DFT results

We ran DFT-r2SCAN on Mg4NbRh4Zn (Cmmm) and found that its magnetic moment per formula unit is 0.00 μB.
We ran DFT-HSE06 on MnFe2Co4Pt2 (P3m1) (remark: doubtful: the cells may be in different spin or electronic states, so their differences needn't come from the stated change; another spin order may be lower) and found that its total magnetic moment per formula unit is 18.43 Bohr magnetons.
When the yttrium tantalum germanide YTaGe (P4/nmm) is calculated with DFT-PBEsol, the total spin moment is 0.52 μB per formula unit.
When cubic SrCl2 is calculated with DFT-r2SCAN, the magnetic moment is 0.00 μB per formula unit.
We ran PBEsol+SOC on intermetallic URuGa5 (P4/mmm) (remark: not the ground state) and found that its total magnetic moment per formula unit is 1.03 Bohr magnetons.
When intermetallic NbNi8 (I4/mmm) is calculated with PBEsol+SOC, the magnetic moment per formula unit is 0.76 μB.
We ran LAK on rhodochrosite (MnCO3) (R-3c) and found that its total magnetic moment is 0.00 μB/formula unit.
We ran DFT-r2SCAN on the sodium bismuth hafnium oxide NaBiHf2O6 (Pmc21) and found that its total magnetic moment is 0.00 μB per formula unit.